Computed values

Cr1 Ge2 S2 Se1 (space group Immm, orthorhombic)
functional: GGA-PBEsol
unit-cell volume: 222.1 Å³
number of formula units Z: 2

Ca1 Li4 N6 Si2 Sr2 (space group Cm, monoclinic)
functional: r²SCAN
cell volume: 375.6 Å³
number of atoms in the cell: 30

As1 Ga1 In1 P1 (space group P3m1, trigonal)
functional: TPSS
cell volume: 99.11 Å³
number of atoms in the cell: 4
volume per atom: 24.78 Å³

LiMgAs (space group F-43m)
functional: r2SCAN+rVV10
conventional cell volume: 232.4 Å³
number of formula units Z: 4

Ga1 Li1 S1 Se1 (space group I2₁2₁2₁, orthorhombic)
functional: GGA-PBEsol
cell volume (Z = 4): 345.5 Å³
volume per atom: 21.59 Å³

cinnabar-type CdTe (space group P3₁21, trigonal)
functional: HSE
unit cell volume (6 atoms): 188.4 Å³
volume per atom: 31.40 Å³

Cu1 La1 Lu1 Ni1 (space group Amm2, orthorhombic)
functional: PET-OMat-S (machine-learned potential)
cell volume (8 atoms): 173.0 Å³

zircon-type CeVO₄
functional: vdW-DF3-opt2
unit-cell volume (Z = 4): 343.9 Å³
volume per atom: 14.33 Å³

Mg1 Nb2 O9 Sr3 (space group P3̄c1, trigonal)
functional: r²SCAN
conventional cell volume: 384.0 Å³
number of atoms in the cell: 30

Br5 Cs2 Tl1 (space group Pnma, orthorhombic)
functional: r2SCAN+rVV10
cell volume V: 2392 Å³
number of formula units Z: 8

Hg3 Pb2 S6 Zn1 (space group P3m1, trigonal)
functional: HSE
unit cell volume: 334.2 Å³
number of formula units Z: 1

Cl4 Cs2 I2 Nb1 (space group I4/mmm, tetragonal)
functional: r²SCAN
volume of the conventional unit cell: 645.8 Å³
number of atoms in the cell: 18
volume per atom: 35.88 Å³

defect chalcopyrite HgGa2Se4 (space group I-4)
functional: r2SCAN+rVV10
unit cell volume (14 atoms): 357.1 Å³

Al4 Nb1 Rh2 Ru4 Ti1 (space group C2/m, monoclinic)
functional: r2SCAN+D3(BJ)-ATM
unit cell volume: 331.6 Å³
number of atoms in the cell: 24

GaAl2As3 (space group P3m1)
functional: GGA-PBEsol
volume of the conventional unit cell: 137.1 Å³
number of formula units Z: 1

Ir3 Sn7 (space group Im3̄m, cubic)
functional: LDA
volume of the unit cell (40 atoms): 809.2 Å³

S1 Te1 V1 (space group P2/m, monoclinic)
functional: LDA
remark: doubtful
conventional cell volume: 117.4 Å³
number of formula units Z: 2

Hf1 S1 Te1 (space group P6₃mc, hexagonal)
functional: LDA
unit cell volume (6 atoms): 146.7 Å³

Cu1 F6 Rh1 (space group Cm, monoclinic)
functional: rVV10
remark: doubtful
volume of the unit cell: 597.5 Å³
number of formula units Z: 6
volume per atom: 12.45 Å³

Ca1 Ge2 S2 (space group P3̄m1, trigonal)
functional: r²SCAN
unit cell volume: 121.8 Å³
number of formula units Z: 1

Cl6 Cs1 Ga1 Sn1 (space group P312, trigonal)
functional: r2SCAN+SOC
unit cell volume (9 atoms): 313.7 Å³

Bi3 Ca1 In2 (space group C2/c, monoclinic)
functional: r2SCAN+rVV10
unit cell volume (Z = 4): 698.2 Å³
volume per atom: 29.09 Å³

TiFeNiAl (space group F-43m)
functional: WC
unit cell volume: 194.1 Å³
number of formula units Z: 4

B3 O6 P1 (space group C2, monoclinic)
functional: GGA-PBEsol
volume of the conventional unit cell: 208.3 Å³
number of formula units Z: 2